Nb3B4 (Immm), dilute Mn dopant; r2SCAN (remark: it replaces Nb); enthalpy of solution at saturation 0.54 eV; volume change -3.2 Å³ per solute atom; μ_solute 3.1 μB
AlTi3N4 (Pm-3m), dilute Cu dopant; r2SCAN (remark: it replaces Al); enthalpy of solution at saturation -1.29 eV; volume change 1.9 Å³ per solute atom
V3CP (Cmcm), dilute Al dopant; r2SCAN (remark: it replaces P); enthalpy of solution at saturation 0.71 eV; volume change 3.7 Å³ per solute atom
delta-TaN, dilute Si dopant; r2SCAN (remark: it replaces Ta); enthalpy of solution at saturation 0.75 eV; volume change -5.0 Å³ per solute atom
CoNi3Si8 (Pm-3m), dilute C_Si center; r2SCAN; enthalpy of solution at saturation 4.49 eV; volume change -4.6 Å³ per solute atom
H-phase Ti2AlC, dilute Mn dopant; r2SCAN (remark: it replaces Al); enthalpy of solution at saturation 0.74 eV; volume change -0.3 Å³ per solute atom; μ_solute 4.1 μB
NiPt3 (P4/mmm), dilute Pd dopant; r2SCAN (remark: it replaces Pt); enthalpy of solution at saturation -0.05 eV; volume change -0.5 Å³ per solute atom; μ_solute 0.2 μB
TiRu3O8 (Immm), dilute Bi dopant; r2SCAN (remark: it replaces Ru); enthalpy of solution at saturation 1.42 eV; volume change 10.3 Å³ per solute atom